DFT results

## Cu₂HfTeSe₂ (C2/m)
r2SCAN results
me* (DOS): 1.0 m_0
Nc at room temperature: 2.6e+19 per cm³
energy distance from the lowest conduction band to the next: 0.40 eV
hole effective mass: 0.29 m_0
hole DOS effective mass: 0.54 m_0
NV (300 K): 1e+19 per cm³

## Li4Th3Si4 (Immm)
HSE06 results
calculated band gap: 0.00 eV